Simulation summary

SrPd$_4$Ge (#12) was studied in DFT-r2SCAN, where its energy above hull (E$_{hull}$) equals 84 meV atom⁻¹, its cohesive energy E$_c$ equals 4.21 eV per atom, its electronic density of states at the Fermi level N(E$_F$) equals 0.51 per eV per atom, its band-structure Sommerfeld coefficient γ$_{band}$ equals 7.26 mJ/(mol K²) and its ρ$_{calc}$ equals 8.53 g cm⁻³.
Within DFT-r2SCAN, Sr$_6$Ag$_2$N (#14) is found to have an energy above hull (E$_{hull}$) of 11 meV atom⁻¹, a cohesive energy E$_c$ of 2.71 eV per atom, an electronic density of states at the Fermi level N(E$_F$) of 0.59 per eV per atom, a band-structure Sommerfeld coefficient γ$_{band}$ of 12.42 mJ/(mol K²) and a ρ$_{calc}$ of 3.96 g cm⁻³.
MnNiCu$_2$ (#139) was studied in DFT-r2SCAN, where its energy above hull (E$_{hull}$) equals 64 meV atom⁻¹, its cohesive energy E$_c$ equals 4.00 eV per atom, its electronic density of states at the Fermi level N(E$_F$) equals 0.38 per eV per atom, its band-structure Sommerfeld coefficient γ$_{band}$ equals 3.56 mJ/(mol K²) and its ρ$_{calc}$ equals 8.47 g cm⁻³.
Sr$_3$AlTi$_2$O$_9$ (#164) was studied in DFT-r2SCAN, where its energy above hull (E$_{hull}$) equals 25 meV atom⁻¹, its cohesive energy E$_c$ equals 6.19 eV per atom, its electronic density of states at the Fermi level N(E$_F$) equals 0.28 per eV per atom, its band-structure Sommerfeld coefficient γ$_{band}$ equals 10.1 mJ/(mol K²) and its ρ$_{calc}$ equals 5.05 g cm⁻³.
ZrIr$_4$Zn$_2$Ge (#123) was studied in DFT-r2SCAN, where its energy above hull (E$_{hull}$) equals 39 meV atom⁻¹, its cohesive energy E$_c$ equals 5.66 eV per atom, its electronic density of states at the Fermi level N(E$_F$) equals 0.24 per eV per atom, its band-structure Sommerfeld coefficient γ$_{band}$ equals 4.48 mJ/(mol K²), its ρ$_{calc}$ equals 15.06 g cm⁻³ and its formation energy per atom including spin-orbit coupling equals -0.505 eV per atom.
Y$_5$AgAu$_4$ (#123) was studied in DFT-r2SCAN, where its energy above hull (E$_{hull}$) equals 29 meV atom⁻¹, its cohesive energy E$_c$ equals 4.52 eV per atom, its electronic density of states at the Fermi level N(E$_F$) equals 0.52 per eV per atom, its band-structure Sommerfeld coefficient γ$_{band}$ equals 12.2 mJ/(mol K²), its ρ$_{calc}$ equals 9.59 g cm⁻³ and its formation energy per atom including spin-orbit coupling equals -0.825 eV per atom.
Within DFT-r2SCAN, Mn2FeNi (P4mm) is found to have an energy above hull (E$_{hull}$) of 58 meV atom⁻¹, a cohesive energy E$_c$ of 4.03 eV per atom, an electronic density of states at the Fermi level N(E$_F$) of 0.40 per eV per atom, a band-structure Sommerfeld coefficient γ$_{band}$ of 3.72 mJ/(mol K²) and a ρ$_{calc}$ of 7.31 g cm⁻³.
Within DFT-r2SCAN, YPdGe$_3$ (#10) is found to have an energy above hull (E$_{hull}$) of 46 meV atom⁻¹, a cohesive energy E$_c$ of 4.57 eV per atom, an electronic density of states at the Fermi level N(E$_F$) of 0.26 per eV per atom, a band-structure Sommerfeld coefficient γ$_{band}$ of 3.05 mJ/(mol K²) and a ρ$_{calc}$ of 7.02 g cm⁻³.
Ac$_2$IrHg (#166) was studied in DFT-r2SCAN, where its energy above hull (E$_{hull}$) equals 0.0 meV atom⁻¹, its cohesive energy E$_c$ equals 4.35 eV per atom, its electronic density of states at the Fermi level N(E$_F$) equals 0.82 per eV per atom, its band-structure Sommerfeld coefficient γ$_{band}$ equals 7.76 mJ/(mol K²), its ρ$_{calc}$ equals 10.6 g cm⁻³ and its formation energy per atom including spin-orbit coupling equals -0.676 eV per atom.
Within DFT-r2SCAN, Pt$_5$Al$_2$Ge (#55) is found to have an energy above hull (E$_{hull}$) of 95 meV atom⁻¹, a cohesive energy E$_c$ of 5.63 eV per atom, an electronic density of states at the Fermi level N(E$_F$) of 0.40 per eV per atom, a band-structure Sommerfeld coefficient γ$_{band}$ of 7.52 mJ/(mol K²), a ρ$_{calc}$ of 15.4 g cm⁻³ and a formation energy per atom including spin-orbit coupling of -0.662 eV per atom.
cubic AuHf₃N (Pm3̄m) was studied in DFT-r2SCAN, where its energy above hull (E$_{hull}$) equals 114 meV atom⁻¹, its cohesive energy E$_c$ equals 6.47 eV per atom, its electronic density of states at the Fermi level N(E$_F$) equals 0.47 per eV per atom, its band-structure Sommerfeld coefficient γ$_{band}$ equals 5.60 mJ/(mol K²), its ρ$_{calc}$ equals 14.71 g cm⁻³ and its formation energy per atom including spin-orbit coupling equals -1.025 eV per atom.
LiPdAl$_2$ (#225) was studied in DFT-r2SCAN, where its energy above hull (E$_{hull}$) equals 0.0 meV atom⁻¹, its cohesive energy E$_c$ equals 3.87 eV per atom, its electronic density of states at the Fermi level N(E$_F$) equals 0.22 per eV per atom, its band-structure Sommerfeld coefficient γ$_{band}$ equals 2.04 mJ/(mol K²) and its ρ$_{calc}$ equals 4.99 g cm⁻³.
Within DFT-r2SCAN, Hf$_3$InCN (#164) is found to have an energy above hull (E$_{hull}$) of 44 meV atom⁻¹, a cohesive energy E$_c$ of 6.79 eV per atom, an electronic density of states at the Fermi level N(E$_F$) of 0.30 per eV per atom, a band-structure Sommerfeld coefficient γ$_{band}$ of 4.26 mJ/(mol K²), a ρ$_{calc}$ of 12.12 g cm⁻³ and a formation energy per atom including spin-orbit coupling of -1.143 eV per atom.
CaMg$_2$Au$_6$ (#71) was studied in DFT-r2SCAN, where its energy above hull (E$_{hull}$) equals 93 meV atom⁻¹, its cohesive energy E$_c$ equals 3.38 eV per atom, its electronic density of states at the Fermi level N(E$_F$) equals 0.33 per eV per atom, its band-structure Sommerfeld coefficient γ$_{band}$ equals 7.02 mJ/(mol K²), its ρ$_{calc}$ equals 11.71 g cm⁻³ and its formation energy per atom including spin-orbit coupling equals -0.489 eV per atom.
Within DFT-r2SCAN, Sm$_2$PdGa$_{12}$ (#125) is found to have an energy above hull (E$_{hull}$) of 0.0 meV atom⁻¹, an electronic density of states at the Fermi level N(E$_F$) of 0.23 per eV per atom, a band-structure Sommerfeld coefficient γ$_{band}$ of 8.2 mJ/(mol K²) and a ρ$_{calc}$ of 7.34 g cm⁻³.
Within r²SCAN+rVV10, BaAu$_2$SnBi (#11) is found to have an energy above hull (E$_{hull}$) of 0.0 meV atom⁻¹, a cohesive energy E$_c$ of 3.80 eV per atom, an electronic density of states at the Fermi level N(E$_F$) of 0.34 per eV per atom, a band-structure Sommerfeld coefficient γ$_{band}$ of 3.95 mJ/(mol K²), a ρ$_{calc}$ of 10.51 g cm⁻³ and a formation energy per atom including spin-orbit coupling of -0.620 eV per atom.